Simulation summary

- Br6 Cs1 K1 U1 (No. 216), (111) biaxial strain, ε = +0.5%: HSE03 net magnetization 0.2 μB per atom
- Mg4 Mn1 Pd15 (No. 123): r²SCAN net magnetization 0.0 μB per atom
- Al2 Cu2 Nb1 Ta1 (No. 38): r²SCAN net magnetization 0.0 μB per atom
- Bi6AuO12 (R-3): r²SCAN net magnetization 0.1 μB per atom
- S8 Sc6 Zr1 (No. 225): r²SCAN net magnetization 0.0 μB per atom
- Cs2AgIn2GaTe6 (C2/c): r²SCAN net magnetization 0.0 μB per atom
- Cs2 Pa1 Se4 U1 (No. 10): r2SCAN+rVV10 net magnetization 0.0 μB per atom
- Mg1 Ni1 Pd6 (No. 123): r²SCAN net magnetization 0.3 μB per atom
- Cu1 Mg3 O4 (No. 140): r²SCAN net magnetization 0.0 μB per atom
- Bi2 In1 (No. 191): r2SCAN+rVV10 net magnetization 0.0 μB per atom
- As3 Ga1 In2 Mg3 Se3 (No. 25): HSE net magnetization 0.0 μB per atom
- Co3Pt (I4/mmm): DFT-LDA net magnetization 1.3 μB per atom
- Ba1 O20 Ti11 (No. 2): r2SCAN+U net magnetization 0.0 μB per atom
- Co1 O6 Ti1 Y2 (No. 148): WC net magnetization 0.3 μB per atom
- C8H13CuN5O7 (No. 2): r2SCAN+rVV10 net magnetization 0.0 μB per atom
- C1 Ge23 O48 (No. 5): r2SCANh net magnetization 0.0 μB per atom